First-principles data

| Crystal | Space group | Method | Remark | Result |
|---|---|---|---|---|
| hexagonal YRhP | P-62m | DFT-PBE | - | cell volume 155.2 Å³; number of atoms in the cell 9 |
| Tl2NiSiS4 | I4/mcm | r2SCAN+rVV10 | - | cell volume (Z = 4) 718.1 Å³ |
| orthorhombic AlTeI | Pnnm | DFT-r2SCAN | - | cell volume (Z = 4) 473.4 Å³ |
| Ni2AuCuSn4 | P-31m | PET-OMat-S (machine-learned potential) | - | cell volume 461.5 Å³; number of formula units Z 3 |
| tetragonal RhCd2Zn3 | P4/mmm | DFT-PBEsol | - | cell volume 95.21 Å³; number of atoms in the cell 6 |
| monoclinic Ag2Zn2O5 | P2/c | DFT-r2SCAN | - | cell volume (Z = 4) 436.3 Å³ |
| TiNb2WSe8 | Pmm2 | r2SCAN+rVV10 | - | cell volume 263.9 Å³; number of formula units Z 1 |
| orthorhombic Th2NiSi3 | Fmmm | DFT-r2SCAN | - | cell volume (Z = 8) 955.2 Å³ |
| tetragonal GaTaO4 | I4_1md | DFT-HSE06 | - | cell volume (24 atoms) 260.1 Å³; volume per atom 10.84 Å³ |
| cubic CoPbGe | F-43m | DFT-r2SCAN | - | cell volume (Z = 4) 224.9 Å³ |
| orthorhombic CaAuAlO4 | P2_12_12_1 | DFT-r2SCAN | - | cell volume 363.2 Å³; number of formula units Z 4; volume per atom 12.97 Å³ |
| trigonal TiZr6Bi | P-3 | MACE-MPA-0 (machine-learned potential) | - | cell volume 545.0 Å³; number of atoms in the cell 24 |
| rhombohedral ZnSiN2 | R3m | DFT (LDA) | - | cell volume (hexagonal axes, Z = 3) 121.9 Å³ |
| orthorhombic Rb8AgAuBr6 | Immm | DFT-HSE06 | - | cell volume (Z = 2) 1403 Å³ |
| trigonal KLaCu2As2 | P-3m1 | DFT (LDA) | - | cell volume (Z = 1) 130.0 Å³ |
| orthorhombic TiZrGeSi3 | C222 | DFT-PBE | - | cell volume 384.7 Å³; number of formula units Z 4; volume per atom 16.03 Å³ |
| rhombohedral AlB6As7 | R3 | PET-OMat-S (machine-learned potential) | - | cell volume (hexagonal axes, 42 atoms) 638.7 Å³ |
| SrAs2O6 | P63/mcm | DFT-PBEsol | - | cell volume (18 atoms) 224.2 Å³ |
| PbBi6Se10 | R-3m | PET-OMat-S+D3(BJ) (machine-learned potential) | - | cell volume (hexagonal axes) 1445 Å³; number of atoms in the cell 51; volume per atom 28.34 Å³ |
| triclinic C18H15IF3NO | P1 | rVV10 | doubtful: the cell isn't fully relaxed | cell volume 410.4 Å³; number of formula units Z 1; volume per atom 10.52 Å³ |
| trigonal Ba3NiPt5 | P-3m1 | DFT-r2SCAN | - | cell volume 373.1 Å³; number of formula units Z 2 |
| γ′-GaSe | R-3m | PBEsol+D3 | - | cell volume (hexagonal axes, 12 atoms) 285.9 Å³ |
| CaFePdGe2 | I-4m2 | DFT-r2SCAN | - | cell volume 181.8 Å³; number of atoms in the cell 10 |
| MgHfAs | Fmmm | DFT-r2SCAN | - | cell volume (Z = 8) 481.1 Å³ |
| spinel MgGa2O4 | Fd-3m | DFT-r2SCAN | - | cell volume (56 atoms) 580.2 Å³ |
| rhombohedral Br | R-3m | PET-MAD-S 1.6+D3(BJ) (machine-learned potential) | - | cell volume (hexagonal axes, 6 atoms) 199.7 Å³; volume per atom 33.28 Å³ |
| trigonal HgSe | P3_221 | PET-OMat-S (machine-learned potential) | - | cell volume (Z = 3) 176.0 Å³ |
| ilmenite CdSnO3 | R-3 | DFT (LDA) | - | cell volume (hexagonal axes) 383.1 Å³; number of atoms in the cell 30 |
| tetragonal Cd3Te2Se | I-4m2 | r2SCAN+rVV10 | - | cell volume (12 atoms) 389.3 Å³ |
| trigonal ordered InSe0.5S0.5 | P-3m1 | r2SCAN+D4 | - | cell volume (8 atoms) 226.1 Å³ |
| cubic KCaPbNbO6 | F-43m | MACE-MPA-0 (machine-learned potential) | - | cell volume 573.8 Å³; number of atoms in the cell 40 |
| monoclinic Sc2SnSe5 | C2/m | r2SCAN+rVV10 | - | cell volume (Z = 4) 811.2 Å³ |